Simulation summary

compound & symmetry & case & theory & remark & E$_{ads}$(H) from RPBE [eV] \\
\hline
MnCo & P4/nmm, no. 129 & (001) surface plane & RPBE & - & -0.17 \\
Mo$_3$N$_3$H & P321, no. 150 & (0001) surface plane & RPBE & - & -0.27 \\
NiCu3 & Cmmm & (001) surface & RPBE & - & -0.10 \\
LiRhCdSn & P6$_3$mc, no. 186 & - & RPBE & −0.17 eV on another face & -0.45 \\
HfZn & Pm-3m, no. 221 & - & RPBE & - & -0.99 \\
ZrZn & Pm-3m, no. 221 & - & RPBE & - & -0.93 \\
half-Heusler LiMgBi & F-43m, no. 216 & (110) surface plane & RPBE & - & 0.54 \\